Q: What does r2SCAN+rVV10 give for Hg2Rb3Cl7 in I4/mmm?
A: The electron effective mass in the ab plane is 0.33 mₑ and the electron effective mass me* along the c direction is 1.5 mₑ.

Task: estimate the r2SCAN+U result for Cu3Co3Te2O16 in P1.
Answer: electron effective mass me* at 4° to [110] 1.0 mₑ and electron effective mass me* at 3° to [1−10] 5.7 mₑ